Task: estimate the Stillinger-Weber (force field) result for CdHgTe2 (space group P3m1).
Answer: unit cell volume 135.4 Å³, number of formula units Z 1 and volume per atom 33.84 Å³

Q: What does GGA-PBEsol give for NbRu₂Al (space group P4/mmm)?
A: The unit cell volume (4 atoms) is 57.51 Å³.

Q: What does r2SCAN meta-GGA give for Ba₁₅SrBi₈Al₈O₄₈ (space group R3m)?
A: The unit cell volume (hexagonal axes) is 3274 Å³, the number of formula units Z is 3 and the volume per atom is 13.64 Å³.

Q: What does HSE06 hybrid DFT give for ZrTaNb₂ (space group Fm3̄m)?
A: The unit cell volume (16 atoms) is 302.2 Å³.

Task: estimate the EAM (force field) result for W₅Mo₄ (space group C2/m).
Answer: unit cell volume 285.7 Å³ and number of atoms in the cell 18

Task: estimate the DFT-LDA result for NaGaO₂ (space group R3̄m).
Answer: unit cell volume (hexagonal axes, Z = 3) 141.9 Å³

Q: What does r2SCAN meta-GGA give for Si₁₀O₁₉ (space group P1)?
A: The unit cell volume (Z = 1) is 422.8 Å³.

Q: What does r2SCAN-L give for HfPdZnSi₂ (space group I4̄m2)?
A: The unit cell volume is 153.7 Å³ and the number of atoms in the cell is 10.

Task: estimate the HSE06 hybrid DFT result for LiCu₂AsS₄ (space group I4̄).
Answer: unit cell volume 302.1 Å³, number of atoms in the cell 16 and volume per atom 18.88 Å³

Task: estimate the DFT-LDA result for Si (space group Ia-3).
Answer: unit cell volume (16 atoms) 282.4 Å³

Q: What does DFT-LDA give for α-Ta₂C?
A: The unit cell volume (3 atoms) is 39.87 Å³.

Q: What does r2SCAN meta-GGA give for Sr₂₄HoIr₇O₄₈ (space group P1̄)?
A: The unit cell volume (Z = 1) is 1145 Å³.

Q: What does PBE+D3(BJ) give for NaMgAs (space group P4/nmm)?
A: The unit cell volume is 133.9 Å³ and the number of atoms in the cell is 6.

Q: What does r2SCAN meta-GGA give for Sr₂Pt₄Al₃Si (space group P4̄m2)?
A: The unit cell volume (10 atoms) is 193.5 Å³.

Task: estimate the r2SCAN meta-GGA result for Lu2MgS4 (space group Fd-3m).
Answer: unit cell volume 1313 Å³ and number of atoms in the cell 56

Task: estimate the r2SCAN meta-GGA result for Ca₃MgBi₂I₂ (space group Cc).
Answer: unit cell volume (Z = 4) 1130 Å³

Task: estimate the r2SCAN+rVV10 result for LiC₃I (space group P1̄).
Answer: unit cell volume 341.6 Å³ and number of formula units Z 4

Task: estimate the r2SCAN+U result for Ba3CoRu2O9 (space group P-3m1).
Answer: unit cell volume (Z = 1) 195.9 Å³ and volume per atom 13.06 Å³

Task: estimate the r2SCAN meta-GGA result for Ba₂MnO₄ (space group Pnma).
Answer: unit cell volume (Z = 4) 464.0 Å³

Task: estimate the DFT-LDA result for Cd₂ZnS₂Te (space group I4̄m2).
Answer: unit cell volume (Z = 2) 300.0 Å³ and volume per atom 25.00 Å³

Task: estimate the r2SCAN meta-GGA result for Ca3Hf3Cd2C2 (space group P-4m2).
Answer: unit cell volume 211.9 Å³, number of formula units Z 1 and volume per atom 21.20 Å³

Q: What does r2SCAN meta-GGA give for BaNd2NiO5 (space group Immm)?
A: The unit cell volume is 266.8 Å³, the number of formula units Z is 2 and the volume per atom is 14.82 Å³.

Q: What does r2SCAN+U give for NiCoCrO₄ (space group P4₁)?
A: The unit cell volume is 275.0 Å³, the number of formula units Z is 4 and the volume per atom is 9.820 Å³.

Task: estimate the r2SCAN+rVV10 result for BeGaAsTe (space group Pmn2₁).
Answer: unit cell volume 185.0 Å³ and number of formula units Z 2